According to optPBE-vdW, Ni4PtCo2Fe (No. 99) has a density of states within about 0.4 eV of the Fermi energy of 1.110 states/eV per atom, a spin polarisation near the Fermi level of -50.41 % and a largest atomic spin magnetic moment of 2.737 μB.
At the PBEsol level, W substituting for Hf in MgHfZrZn (P4mm) (1 in 8) shows a density of states within about 0.4 eV of the Fermi energy of 0.724 states/eV per atom.